Formula	Symmetry	System	Functional	ΔV/V [%]
PbCd2SeTe2	P3m1	at 2 GPa	HSE06	-4.978
tetragonal carbon ditelluride (CTe2)	P42/mnm, No. 136	under 4 GPa pressure	r²SCAN+D3(BJ)	-23.07
HfTaV2O6	R3	at 5 GPa	r²SCAN	-2.486
chalcopyrite cadmium silicon diarsenide	-	under 2 GPa pressure	HSE06	-2.682
tetragonal Mn6Mo3CrV2	I4mm, No. 107	under 3 GPa pressure	r²SCAN	-1.052
rhombohedral Zn3Cd4S5Te2	R3m, No. 160	under 4.5 GPa pressure	r²SCAN	-6.729
trigonal Al6N2P3As	P3m1, No. 156	under 4 GPa pressure	r²SCAN	-3.547
tetragonal Zn2SSe	P-4m2, No. 115	under 3 GPa pressure	HSE06	-3.949
trigonal In2AgNiPd	P3m1, No. 156	under 12 GPa pressure	r²SCAN	-8.329